First-principles data

When chalcopyrite CuAlS2 is calculated with r2SCAN, the hole Fröhlich mass is 1.3 m₀ and the electron Fröhlich mass is 0.38 m₀. We ran r2SCAN on BaSrMgTeO6 [F-43m, #216] and found that its hole Fröhlich mass is 1.8 m₀ and its electron Fröhlich mass is 0.38 m₀.